Computed values

- tetragonal CSi5 [I-4m2]: PET-OMAD-S (machine-learned potential) lowest optical phonon at the zone centre (negative if imaginary) 131.8 cm⁻¹, mean linear thermal expansion coefficient at 300 K 1.436 10⁻⁶/K, mean Grüneisen parameter at 300 K 0.254, heat capacity at constant pressure at 300 K 112.92 J/(mol K), entropy at 298.15 K 106.20 J/(mol K)
- orthorhombic CdS (cadmium sulfide) [Cmc2_1]: PBEsol mean linear thermal expansion coefficient at 300 K 2.980 10⁻⁶/K, mean Grüneisen parameter at 300 K 0.356, heat capacity at constant pressure at 300 K 46.32 J/(mol K), entropy at 298.15 K 73.04 J/(mol K) [observed: CdS (P63mc): Grüneisen parameter 0.49 (298 K); CdS (greenockite, P63mc): standard entropy 16.8 cal/(mol K) (298.15 K); CdS (wurtzite, P63mc): linear thermal expansion coefficient 4 10⁻⁶/K, heat capacity 47.3 J/(mol K) (300 K)]